DFT results

| formula | space group | system | theory | remark | result |
|---|---|---|---|---|---|
| KTbP4O12 | P21, no. 4 | - | r2SCAN meta-GGA | - | static ε_r 6.7 |
| Cd2Ge7O16 | P-4b2, no. 117 | - | r2SCAN meta-GGA | - | 4d orbital population per Cd atom (occupied states) 9.9; band center ε_4d − E_VBM of occupied Cd states -5.85 eV; 4s orbital population per Ge atom (occupied states) 0.6; band center ε_4s − E_VBM of occupied Ge states -7.42 eV; 4p orbital population per Ge atom (occupied states) 1.0; band center ε_4p − E_VBM of occupied Ge states -4.23 eV |
| Na2Ga2SeTe3 | Fmm2, no. 42 | - | DFT-LDA | doubtful: the gap is so narrow that the bands may be inverted | conduction-band effective mass 0.22 m0 |
| Ba3Ti2S7(1 0 1) | I4/mmm, no. 139 | top layer half a layer of S, then TiS, S and Ba | r2SCAN meta-GGA | - | surface energy σ 0.47 J/m^2 |
| Cu2MnAl Heusler alloy | Fm-3m, no. 225 | - | G₀W₀@PBEsol | - | electron lifetime at 2 eV (G0W0 on PBEsol) 2.5 fs; PBEsol+G₀W₀ inelastic mean free path (IMFP) of 2 eV electrons 1.7 nm; PBEsol+G₀W₀ inelastic mean free path (IMFP) of 5 eV electrons 1.3 nm; PBEsol+G0W0 quasiparticle lifetime of holes 2 eV below the Fermi level 5.8 fs; hole inelastic mean free path at 2 eV (G0W0 on top of PBEsol) 1.1 nm; majority-to-minority electron IMFP ratio λ↑/λ↓ at 2 eV from G₀W₀ with a PBEsol starting point 11.8 |
| Ti3Sn2O10 | Cmm2, no. 35 | holes in the valence band | r2SCAN+SOC | - | Seebeck coefficient at 900 K and a carrier concentration of 1e+18 cm⁻³ 708 μV/K; Seebeck coefficient at 900 K and a carrier concentration of 1e+19 cm⁻³ 510 μV/K; Seebeck coefficient at 900 K and a carrier concentration of 1e+20 cm⁻³ 314 μV/K; Seebeck coefficient at 900 K and a carrier concentration of 1e+21 cm⁻³ 135 μV/K |
| Ba2LaMoO6 | P21/c | - | HSE06 hybrid DFT | - | calculated smallest direct gap 1.32 eV |
| 2H-tin(IV) sulfide | - | - | PET-OMAD-S+D3(BJ) (machine-learned potential) | doubtful: it relaxed to a cell whose proportions differ from the given one's by over 8% | wavenumber of the lowest-lying optical phonon at the Brillouin zone centre (negative if imaginary) 211.2 1/cm |
| Cu3Ga3Te4Se2 | C2, no. 5 | pair of Cu_Ga and Ga_Cu antisite defects, charge: 0 | r2SCAN+rVV10 | - | defect formation energy E_form of a closely spaced antisite pair 0.82 eV |
| GdCoSi(0 0 1) | P4/nmm, no. 129 | top layer Gd, then Si | r2SCAN meta-GGA | - | workfunction 2.82 eV |
| CaIr2Si2(1 0 1) | I4/mmm, no. 139 | top layer half a layer of Ca, then Ir | r2SCAN meta-GGA | - | surface energy σ 1.98 J/m^2 |
| MnPdNi4 | F-43m, no. 216 | - | mBEEF | doubtful | spin polarization near E_F -63.65 % |
| Ge(TeO3)2 | P21/c, no. 14 | - | r2SCAN meta-GGA | - | root mean square displacement (RMSD) of oxygen atoms along a single axis at 0 K 5.8 pm; root mean square displacement (RMSD) of oxygen atoms along a single axis at room temperature 10.2 pm; root mean square displacement (RMSD) of germanium atoms along a single axis at 0 K 3.6 pm; root mean square displacement (RMSD) of germanium atoms along a single axis at room temperature 8.1 pm; root mean square displacement (RMSD) of tellurium atoms along a single axis at 0 K 3.5 pm; root mean square displacement (RMSD) of tellurium atoms along a single axis at room temperature 8.7 pm |
| La6AsP2S3 | C2/m, no. 12 | - | r2SCAN+rVV10 | - | density of states at the Fermi level 0.36 per eV per atom |
| YMoN3 | Cmcm, no. 63 | - | HSE06 hybrid DFT | - | calculated smallest direct gap 1.79 eV; calculated E_g^SOC 1.52 eV |
| BaSbAs | Amm2 | - | r2SCAN+rVV10 | - | plasma energy 2.72 eV; v_F,rms 5.58 ×10⁵ m/s; ρ_0 × λ 41.0 ×10⁻¹⁶ Ω m²; minimum plasma energy ħω_p 0.82 eV; maximum plasma frequency 3.80 eV; ρ × λ (best axis) 24.9 ×10⁻¹⁶ Ω m² |
| stannite-type CuZn2GaSe4 | - | - | r2SCAN meta-GGA | - | bulk-to-shear modulus ratio 2.17; longitudinal sound velocity 4.49 km s⁻¹; sound velocity v_T (shear mode) 2.40 km s⁻¹; Debye velocity 2.68 km s⁻¹; Debye temperature (Θ_D) 283 K; lower limit of lattice thermal conductivity 0.65 W/mK |
| CaScSn | P4/nmm, no. 129 | - | r2SCAN meta-GGA | metallic, and in good metals electrons carry most of the heat | bulk-to-shear modulus ratio 1.51; longitudinal sound velocity 4.73 km s⁻¹; sound velocity v_T (shear mode) 2.81 km s⁻¹; Debye velocity 3.11 km s⁻¹; Debye temperature (Θ_D) 303 K; lower limit of lattice thermal conductivity 0.62 W/mK |
| Ti8C2N3 | C2/m, no. 12 | - | r2SCAN meta-GGA | - | bulk modulus 192 GPa |
| tetradymite (Bi2Te2S) | - | sheared by +4.5% between the [1-100] and [0001] axes | HSE06+D3 | - | average nearest-neighbor distance 2.999 Å; shortest Te nearest-neighbour distance 3.012 Å; longest center-to-vertex distance in the Te coordination polyhedron 3.021 Å |
| bixbyite yttria | - | interstitial W diffusion, doubly positive, unpaired electrons: 2 | r2SCAN meta-GGA | - | migration energy (E_m) for three-dimensional transport 2.31 eV |
| SnFe3Ge2 | P6/mmm, no. 191 | [11-20] axis strained by -1.5%, remaining dimensions unchanged | rev-vdW-DF2 | - | calculated bandgap 0.00 eV |
| Hg3MnO2F6 | P-3m1, no. 164 | - | r2SCAN+U+rVV10 | - | shortest Mn–F distance 1.81 Å; shortest Hg–O distance 2.05 Å |
| Eu2Br5 | P21/m, no. 11 | - | HSE06 hybrid DFT | - | calculated bandgap 0.00 eV |
| CoPdSi4 | R-3m, no. 166 | constrained to the RuPdSi4 lattice | optB88-vdW | - | D(E) averaged from about 0.2 eV below to about 0.2 eV above E_F 0.231 states/eV per atom |
| PdCu6Ge2 | Immm, no. 71 | - | r2SCAN meta-GGA | - | ρλ product along the least favorable axis 29.9 ×10⁻¹⁶ Ω m² |
| Tl4Br3Cl | P2/c, no. 13 | - | r2SCAN+rVV10 | - | 6s orbital population per Tl atom (occupied states) 1.9; band center ε_6s − E_VBM of occupied Tl states -3.88 eV; 6p orbital population per Tl atom (occupied states) 0.8; 4p orbital population per Br atom (occupied states) 5.4; band center ε_4p − E_VBM of occupied Br states -2.04 eV; 3p orbital population per Cl atom (occupied states) 5.4 |
| titanium dioxide (100) (P42/mnm)/AlGaAs2(001) [zincblende (100)] interface | - | - | r2SCAN+rVV10 | - | work of separation 0.359 J/m^2; shortest distance across the interface 1.87 Å; interface dipole 0.654 eV |
| K4HgP2 | R-3m, no. 166 | - | r2SCAN+rVV10 | - | distance to the convex hull 0.0 meV/atom; atomisation energy per atom 2.13 eV per atom; volumetric mass density 2.84 g/cm³; formation energy with SOC -0.495 eV per atom |
| Ti6NbIr5 | Cmmm, no. 65 | - | r2SCAN meta-GGA | - | unscreened Drude plasma frequency ħω_p 4.13 eV; minimum principal-axis bare plasma energy ħω_p,min 3.31 eV; lowest plasmon frequency 11.64 eV; −ε′/ε″ (633 nm) 0.07; solar-weighted absorptance of an optically thick sample 39 %; luminous transmittance of a 10 nm thick film 14 % |
| Rh2ZnAl | Fm-3m | - | r2SCAN meta-GGA | - | ε_2 at 3 eV excluding the intraband (Drude) term 11; ε_2 at 5 eV excluding the intraband (Drude) term 3.7 |
| BaSrAuSb | F-43m, no. 216 | - | r2SCAN meta-GGA | - | reciprocal of the direction-averaged inverse hole effective mass 0.238 m0 |